compound; space group; theory; result
NaNi2O4; Imma; r2SCAN+U; "volume of the unit cell 289.8 Å³; number of formula units Z 4"
rhombohedral ordered PbS₀.₄Se₀.₆; R3m; HSE; volume of the unit cell (hexagonal axes, 30 atoms) 1113 Å³
orthorhombic AuLaCaSi₃; Fmmm; r²SCAN; volume of the unit cell (Z = 8) 1049 Å³
orthorhombic Co₄NbTi₂Ge₄; Immm; GGA-PBEsol; "volume of the unit cell 293.4 Å³; number of atoms in the cell 22"